Computed values

At the DFT-PBEsol level, the Mg-Zr-Pt compound Mg2Zr2Pt3 in R-3m shows a unit-cell volume (hexagonal axes, Z = 3) of 395.4 Å³ and a volume per atom of 18.83 Å³.